Computed values

delta-Al3Ni2 (P-3m1), -1% uniaxial strain along [11-20]; DFT (r2SCAN); average Poisson strain: 0.230 %
BrNTi (R-3m), biaxial ε∥ = +0.75%, (0001) plane; rev-vdW-DF2; hole effective mass (harmonic mean over directions): 1.161 mₑ; energy relative to the unstrained structure: 1.163 meV/atom; half-trace of the in-plane stress tensor (compression negative): 1.602 GPa
CeKO5V (C2/c); DFT (r2SCAN); E_hull: 42 meV/atom; cohesive energy: 5.90 eV/atom; volumetric mass density: 3.87 g/cm3
CdCu (P4/mmm); hybrid DFT (HSE06); calculated band gap Eg: 0.00 eV
CsI6SrV (C2); r2SCAN+U+rVV10; spontaneous magnetization: 0.053 T
As4Ca3 (Fdd2); DFT (r2SCAN); r2SCAN electronic dielectric constant: 11.70
CoFeSbO6 (P-31c); r2SCAN+U; mean atoms-in-molecules (AIM) charge on Co: 1.69 e; mean atoms-in-molecules (AIM) charge on Fe: 2.01 e; mean atoms-in-molecules (AIM) charge on Sb: 3.07 e; mean atoms-in-molecules (AIM) charge on O: -1.13 e
calcite-type VBO3 (R-3c); DFT-PBE; ΔEf: -2.30 eV/atom
amorphous HfO2/Hf3Sr interface; DFT (r2SCAN) (remark: a learned potential made the glass; this method failed a lab check: effective work function on HfO₂); Φm,eff: 3.27 eV
TiNbZnIn (Pmmm); DFT (r2SCAN); In 5s electron count per atom (filled states): 1.2; occupied In 5s band centre relative to EF: -6.47 eV; In 5p electron count per atom (filled states): 2.7; occupied In 5p band centre relative to EF: -2.96 eV
Y6Pt2Se3S (C2/m); hybrid DFT (HSE06); calculated band gap Eg: 0.00 eV
La2Au2Zn (P4/mbm); DFT (r2SCAN); La 5d PDOS at EF (states/eV/La atom): 1.21; La 4f PDOS at EF (states/eV/La atom): 0.16; Au 5d PDOS at EF (states/eV/Au atom): 0.050; Zn 3d PDOS at EF (states/eV/Zn atom): 0.006